{"formula": "Hf (0001)/Ta₂C (011̄2) stack", "xc": "r2SCAN+rVV10", "interface separation energy [J/m2]": 4.07, "Wad (capped at 2γ_metal) [J/m2]": 4.07, "contact angle (CA) [°]": 28, "interfacial distance [Å]": 1.95}
{"formula": "P6₃/mmc C (0001)/R3̄m CaUO₄ (011̄2)", "xc": "r2SCAN+rVV10", "remark": "this method failed a lab check: work of separation", "work of separation per unit area [J/m2]": 0.338}
{"formula": "P6₃mc AlN (101̄0)/Pmc2₁ ScAlN₂ (100) [wurtzite (11-20)]", "xc": "r2SCAN+rVV10", "work of separation per unit area [J/m2]": 2.06, "minimum atom–atom distance between film and substrate [Å]": 1.88, "interfacial dipole energy [eV]": 0.732}
{"formula": "P2₁3 PtAl (100)/Fm3̄m Au (111)", "xc": "r2SCAN+rVV10", "work of separation per unit area [J/m2]": 2.52, "minimum atom–atom distance between film and substrate [Å]": 2.57, "contact potential difference Φ(PtAl) − Φ(Au) [eV]": -0.704}
{"formula": "Fm3̄m ScN (100)/Pnma CaSc₂O₄ (001)", "xc": "r2SCAN+rVV10", "work of separation per unit area [J/m2]": 2.16, "minimum atom–atom distance between film and substrate [Å]": 2.11, "interfacial dipole energy [eV]": -1.07}
{"formula": "P2₁/c XeF₄ (102̄)/R3̄m CdCN₂ (112̄0)", "xc": "r2SCAN+rVV10", "work of separation per unit area [J/m2]": 0.70, "minimum atom–atom distance between film and substrate [Å]": 2.20, "interfacial dipole energy [eV]": 1.58}
{"formula": "I4/mcm Ta₂Si (101)/R3̄m Bi₂Te₃ (0001)", "xc": "r2SCAN+rVV10", "remark": "this method failed a lab check: work of separation", "work of separation per unit area [J/m2]": 1.60}
{"formula": "P4/nmm BiOCl(001) on I4/mmm Ba2ZrO4(001)", "xc": "r2SCAN+rVV10", "work of separation per unit area [J/m2]": 0.28, "minimum atom–atom distance between film and substrate [Å]": 3.24, "interfacial dipole energy [eV]": 0.23}
{"formula": "P4̄m2 InGaAs₂ (100) [zincblende (110)]/F4̄3m TiCoSb (110)", "xc": "r2SCAN+rVV10", "work of separation per unit area [J/m2]": 2.37, "minimum atom–atom distance between film and substrate [Å]": 2.32, "interfacial dipole energy [eV]": 0.19}
{"formula": "Pnma P₂O₅ (100)/F4̄3m InAs (110)", "xc": "r2SCAN+rVV10", "work of separation per unit area [J/m2]": 0.11, "minimum atom–atom distance between film and substrate [Å]": 2.77, "interfacial dipole energy [eV]": -0.14}
{"formula": "Fm3̄m Na₂Te (110)/I4/mmm Ba₂ZrS₄ (001)", "xc": "r2SCAN+rVV10", "work of separation per unit area [J/m2]": 0.59, "minimum atom–atom distance between film and substrate [Å]": 2.74, "interfacial dipole energy [eV]": 0.51}
{"formula": "Im3̄m Nb (100)/Fm3̄m MgO (100)", "xc": "r2SCAN+rVV10", "remark": "this method failed a lab check: work of separation", "work of separation per unit area [J/m2]": 1.12}
{"formula": "P-3m1 SrMg2Sb2(0001) on P42/mnm SnO2(100)", "xc": "r2SCAN+rVV10", "work of separation per unit area [J/m2]": 1.10, "minimum atom–atom distance between film and substrate [Å]": 1.95, "interfacial dipole energy [eV]": -2.03}
{"formula": "Fm3̄m MgO (100)/Fd3̄m C (111)", "xc": "r2SCAN+rVV10", "work of separation per unit area [J/m2]": 0.843, "minimum atom–atom distance between film and substrate [Å]": 1.48, "interfacial dipole energy [eV]": -2.08}
{"formula": "K (110)/Mo-terminated Mo₂B (001) stack", "xc": "r2SCAN+rVV10", "interface separation energy [J/m2]": 1.12, "Wad (capped at 2γ_metal) [J/m2]": 0.26, "contact angle (CA) [°]": 0, "interfacial distance [Å]": 3.15}
{"formula": "I4̄2m Ag₂ZnSnS₄ (001)/Cmc2₁ Ca₃Ti₂O₇ (100)", "xc": "r2SCAN+rVV10", "work of separation per unit area [J/m2]": 0.84, "minimum atom–atom distance between film and substrate [Å]": 2.15, "interfacial dipole energy [eV]": 1.37}